Q: What does r²SCAN give for TaCr3Ag2S8 (space group P2221)?
A: The net magnetic moment is 8.92 μB/formula unit.

Task: estimate the r²SCAN result for CuMgAs (space group Pnma).
Answer: net magnetic moment 0.00 μB/formula unit

Task: estimate the PBEsol result for CoPt2Fe2Mn (space group P4/mmm) (remark: another spin order may be lower).
Answer: net magnetic moment 11.81 μB/formula unit

Task: estimate the r²SCAN result for stannite-type SnHgCu2Se4.
Answer: net magnetic moment 0.00 μB/formula unit

Q: What does r2SCAN+rVV10 give for monoclinic BaBiO3 (space group C2/m)?
A: The net magnetic moment is 0.00 μB/formula unit.

Task: estimate the WC result for AuCrO2 (space group R-3m) (remark: not the ground state).
Answer: net magnetic moment 3.0 μB/formula unit

Q: What does r2SCAN+rVV10 give for CuLu2LiSe4 (space group R3m)?
A: The net magnetic moment is 0.00 μB/formula unit.

Q: What does r2SCAN+rVV10 give for ScNiSe (space group P3) (remark: the magnetic order is undecided)?
A: The net magnetic moment is 0.46 μB/formula unit.

Q: What does r²SCAN give for GeSiTe3 (space group P-31m)?
A: The net magnetic moment is 0.00 μB/formula unit.

Q: What does r²SCAN give for Al3Cr (space group Pm-3m)?
A: The net magnetic moment is 2.91 μB/formula unit.

Task: estimate the r2SCAN+rVV10 result for InC2 (space group P21/m).
Answer: net magnetic moment 0.00 μB/formula unit

Task: estimate the PBE+U result for GdLiSiO4 (space group Pnma) (remark: other calculations of this phase find no net moment).
Answer: net magnetic moment 7.0 μB/formula unit

Q: What does r²SCAN give for CuPa2Si3 (space group P-6m2)?
A: The net magnetic moment is 0.00 μB/formula unit.

Task: estimate the HSE06 result for CuLiCO3 (space group Ibca).
Answer: net magnetic moment 0.00 μB/formula unit

Q: What does r²SCAN give for LiLaZn12 (space group Fm-3c)?
A: The net magnetic moment is 0.00 μB/formula unit.

Task: estimate the r²SCAN result for Cu3Ni4Co (space group P2/m) (remark: another spin order may be lower).
Answer: net magnetic moment 3.87 μB/formula unit